Calculated properties

Calculations on Rb3ScSb2 (space group Ibam) with r²SCAN+rVV10 shifted to the HSE06 gap yield a calculated onset above band gap of 0.37 eV, an onset of direct absorption at 10 per μm of 2.23 eV, a direct absorption at 589 nm of 7.2 per μm and an efficiency of an ideal solar cell 0.5 μm thick by direct absorption of 20.6 %.
Calculations on Ga5P3Te2S (space group Pmm2) with r2SCAN yield a shear modulus of 36.4 GPa, a Young's modulus of 90.7 GPa, a Poisson ratio of 0.25, a density of 4.66 g/cm³, a hydrostatic bulk modulus of 59.4 GPa and a universal anisotropy index of 0.84.
With r2SCAN, we obtain for Ca3Cu4Si4 (calcium copper silicide) (space group Immm) a bulk modulus of 82 GPa.
Calculations on LiBC (space group P6_3/mmc) with r2SCAN yield a hole mass (in the ab plane) of 0.43 m_e and a hole mass (along c) of 16 m_e.